Simulation summary

## BaGaAsO (space group Cmcm)
r²SCAN+rVV10 results
volume of the conventional unit cell (Z = 4): 333.8 Å³
volume per atom: 20.86 Å³

## Zr4NiPdGe2Si2 (space group Cm)
HSE06 results
unit cell volume: 336.4 Å³
number of formula units Z: 2

## witherite (BaCO3)
HSE06 results
conventional cell volume: 308.6 Å³
number of atoms in the cell: 20

## InTe (space group I4/mcm)
r2SCAN results
unit-cell volume (Z = 8): 533.3 Å³

## ZrN (space group P6_3/mmc)
LDA results
unit cell volume: 46.19 Å³
number of atoms in the cell: 4

## CsSmSn (space group P4/nmm)
r2SCAN results
unit cell volume (Z = 2): 275.5 Å³

## AgFe2OF5 (space group Imm2)
HSE06 results
unit cell volume: 235.6 Å³
number of formula units Z: 2

## BiSb (space group P2_1/m)
PBE results
cell volume V (Z = 2): 139.2 Å³